Calculated properties

According to HSE06, EuGe2-type barium disilicide (uniaxial strain ε = +1.2% along [0001]) has a density of states N(E) averaged over approximately EF ± 0.2 eV of 0.194 states/eV per atom, a mean Fermi speed of 6.071 10⁵ m/s, a ΔE vs. the undeformed cell of 0.875 meV/atom and a uniaxial stress (tension positive) of 0.952 GPa.
According to LDA, Cs2RbRhO6 (Fm-3m) (-1% equibiaxial strain in (001)) (remark: doubtful: the average over energy may be far from the value at the Fermi level itself, and can even change the other way) has a density of states N(E) averaged over approximately EF ± 0.2 eV of 1.479 states/eV per atom.
At the r2SCAN+SOC level, Y3InN (Pm-3m) (+2.25% biaxial strain in the (001) plane, other dimensions held) shows a density of states N(E) averaged over approximately EF ± 0.2 eV of 0.424 states/eV per atom, a ΔE vs. the undeformed cell of 15.07 meV/atom and a direction-averaged in-plane stress σip (positive for tension) of 4.556 GPa.
At the GGA-PBEsol level, PuGa2 (P6/mmm) (+2.25% biaxial strain in the (11-20) plane) shows a density of states N(E) averaged over approximately EF ± 0.2 eV of 2.062 states/eV per atom, a mean Fermi speed of 1.377 10⁵ m/s, a spin polarisation near the Fermi level of 70.51 %, a maximum spin magnetic moment on a single atom of 5.244 μ_B, a ΔE vs. the undeformed cell of 7.114 meV/atom and a direction-averaged in-plane stress σip (positive for tension) of 2.806 GPa.